Calculated properties

We ran DFT (r2SCAN) on Ti2MoGa in Cmcm, #63 and found that its minimum plasma frequency over all directions is 2.74 eV, its largest principal value of the plasma frequency tensor is 3.41 eV, its √⟨v_F²⟩ is 2.57 10⁵ m/s, its ρ_0λ is 14.0 10⁻¹⁶ Ω m², its resistivity–mean free path product along the most favorable axis is 12.3 10⁻¹⁶ Ω m² and its (ρλ)_max (worst axis) is 19.0 10⁻¹⁶ Ω m².
We ran PET-OMat-S (machine-learned potential) on ZrNbMoC2 in R3m, #160 and found that its lowest q = 0 optical phonon frequency ν_opt (minus sign if imaginary) is 118.1 cm-1.
We ran DFT (r2SCAN) on Ba2HgMoO6 in R-3, #148 and found that its total magnetic moment per atom is 0.00 μB per atom.
When BeCdSSe in P3m1, #156 is calculated with SCAN, the m_e* is 0.19 mₑ.